According to r²SCAN, AlBN₂ (space group P2₁) has a conventional cell volume (Z = 12) of 446.4 Å³.